Calculated properties

## K<sub>4</sub>BeSb<sub>2</sub> [R-3m, rhombohedral]
r²SCAN results
conventional cell volume (hexagonal axes, 21 atoms): 852.8 Å³

## SrSbF<sub>5</sub> [Pbcm, orthorhombic]
r2SCAN+rVV10 results
conventional cell volume (Z = 4): 422.5 Å³

## Ca<sub>2</sub>GaTaO<sub>6</sub> [I4/m, tetragonal]
LDA results
conventional cell volume: 225.0 Å³
number of formula units Z: 2
volume per atom: 11.25 Å³

## Ge<sub>2</sub>SiC<sub>3</sub> [P3m1, trigonal]
LDA results
conventional cell volume (6 atoms): 68.77 Å³

## C<sub>26</sub>H<sub>22</sub>N<sub>4</sub>O<sub>4</sub> [P-1, triclinic]
r2SCAN+rVV10 results
conventional cell volume: 527.5 Å³
number of formula units Z: 1

## Sr<sub>2</sub>Au<sub>3</sub>Sb [Fmmm, orthorhombic]
r²SCAN results
conventional cell volume (48 atoms): 1293 Å³

## SrTiNb<sub>2</sub>O<sub>8</sub> [C2/m, monoclinic]
PBEsol results
conventional cell volume (24 atoms): 373.5 Å³
volume per atom: 15.56 Å³

## AuSi<sub>31</sub> [Cm, monoclinic]
r²SCAN results
conventional cell volume: 1290 Å³
number of atoms in the cell: 64
volume per atom: 20.15 Å³

## Sc<sub>4</sub>InN<sub>5</sub> [I4/mmm, tetragonal]
PBE results
conventional cell volume (20 atoms): 237.2 Å³

## Ge<sub>3</sub>Sn [P3m1, trigonal]
r²SCAN results
conventional cell volume (4 atoms): 103.3 Å³

## Fe<sub>7</sub>InC<sub>2</sub> [Fm-3m, cubic]
PBEsol results
conventional cell volume (Z = 4): 426.3 Å³

## Ga<sub>3</sub>BP<sub>4</sub> [Pmm2, orthorhombic]
PBEsol results
conventional cell volume (8 atoms): 141.3 Å³

## RbMnP<sub>2</sub>O<sub>7</sub> [P2<sub>1</sub>/c, monoclinic]
r2SCAN+U results
conventional cell volume: 604.1 Å³
number of atoms in the cell: 44

## SnGeClF3 [P213]
r2SCAN+rVV10 results
conventional cell volume: 431.3 Å³
number of atoms in the cell: 24
volume per atom: 17.97 Å³

## Bi<sub>3</sub>SbTe<sub>4</sub>S<sub>2</sub> [Pm, monoclinic]
HSE06+D3(BJ) results
conventional cell volume: 290.0 Å³
number of atoms in the cell: 10

## GeSe2 [Fdd2]
WC results
conventional cell volume (Z = 8): 664.0 Å³

## Hf4Zr3Ti3Rh2 [R-3m]
SOGGA results
conventional cell volume (hexagonal axes): 677.7 Å³
number of formula units Z: 3

## AlGa4Sb2As3 [Cm]
PBEsol results
conventional cell volume (20 atoms): 498.8 Å³
volume per atom: 24.94 Å³

## antiperovskite Na<sub>3</sub>HSe
r2SCAN+rVV10 results
conventional cell volume (5 atoms): 89.60 Å³

## AgGa3 [P4/mmm]
SG4 results
conventional cell volume: 67.88 Å³
number of formula units Z: 1

## TiSiSb [P4/nmm, tetragonal]
mBEEF results
conventional cell volume: 105.1 Å³
number of formula units Z: 2

## AgCuCr2O4 [C2/m]
LDA results
conventional cell volume (16 atoms): 173.8 Å³

## Y<sub>2</sub>NiRh<sub>2</sub>Si<sub>3</sub> [Amm2, orthorhombic]
r²SCAN results
conventional cell volume (16 atoms): 270.2 Å³
volume per atom: 16.89 Å³

## BiAl40N39 (bismuth aluminum nitride) [Cm]
r²SCAN results
conventional cell volume (Z = 2): 1718 Å³
volume per atom: 10.74 Å³

## Cr<sub>2</sub>OsSi [F-43m, cubic]
r²SCAN results
conventional cell volume: 204.2 Å³
number of formula units Z: 4

## Ni<sub>5</sub>Si<sub>3</sub> [Pbam, orthorhombic]
r²SCAN results
conventional cell volume (Z = 2): 170.4 Å³

## Ti2Pd3 [Cmcm]
r²SCAN results
conventional cell volume (20 atoms): 308.1 Å³

## RbSrCuC<sub>4</sub> [R3m, rhombohedral]
r²SCAN results
conventional cell volume (hexagonal axes): 576.7 Å³
number of atoms in the cell: 21

## Sr2MnSnO6 [I4/m]
r²SCAN results
conventional cell volume: 241.5 Å³
number of formula units Z: 2
volume per atom: 12.07 Å³

## PdNiGe [P4/nmm, tetragonal]
PET-MAD-S 1.6 (machine-learned potential) results
conventional cell volume: 81.27 Å³
number of formula units Z: 2

## CsRb<sub>2</sub>TcO<sub>4</sub> [I-4, tetragonal]
r²SCAN results
conventional cell volume (Z = 2): 358.4 Å³
volume per atom: 22.40 Å³

## Sc<sub>2</sub>ZnAl [P4/mmm, tetragonal]
SevenNet-l3i5 (machine-learned potential) results
conventional cell volume: 75.63 Å³
number of atoms in the cell: 4